Task: estimate the r²SCAN result for MgSc2InN in P4/mmm.
Answer: unit cell volume (Z = 1) 86.12 Å³

Q: What does PBE+D3(BJ) give for Al2SeS in P6_3mc?
A: The unit cell volume (8 atoms) is 184.0 Å³.

Q: What does r2SCAN+rVV10 give for Cd2PbSnBr4I4 in P-1?
A: The unit cell volume (Z = 1) is 424.9 Å³.

Q: What does GGA-PBEsol give for AgLi2NaI4 in I-42m?
A: The unit cell volume is 558.8 Å³ and the number of formula units Z is 2.

Task: estimate the r2SCANh result for LaGaN2 in I-42d.
Answer: unit cell volume (Z = 4) 231.2 Å³ and volume per atom 14.45 Å³

Task: estimate the GGA-PBEsol result for Sr2Ti2Bi2OF2 in I4/mmm.
Answer: unit cell volume 356.4 Å³, number of atoms in the cell 18 and volume per atom 19.80 Å³

Task: estimate the GGA-PBE result for YCo2BeB5 in Imm2.
Answer: unit cell volume 165.4 Å³ and number of formula units Z 2

Task: estimate the r²SCAN result for SnMgNa2S4 in P2/m.
Answer: unit cell volume (Z = 1) 162.1 Å³

Q: What does r²SCAN give for Hf2SnO6 in Immm?
A: The unit cell volume is 193.3 Å³ and the number of atoms in the cell is 18.

Task: estimate the SevenNet-0 (machine-learned potential) result for TiZr3S8 in Pmm2 (remark: doubtful: it relaxed to a cell whose proportions differ from the given one's by over 8%).
Answer: unit cell volume 323.2 Å³, number of formula units Z 1 and volume per atom 26.94 Å³

Q: What does rev-vdW-DF2 give for HfTa3Si4 in Pm?
A: The unit cell volume (8 atoms) is 125.3 Å³.

Q: What does HSE12s give for Sn2Rh in I4/mcm?
A: The unit cell volume is 231.3 Å³ and the number of atoms in the cell is 12.